Simulation summary

## orthorhombic germanium monosulfide in Cmcm, No. 63
r2SCAN+rVV10 results
unit cell volume: 191.6 Å³
number of formula units Z: 4

## rhombohedral CaScTeSe in R3m, No. 160
PBEsol results
volume of the conventional unit cell (hexagonal axes): 294.2 Å³
number of formula units Z: 3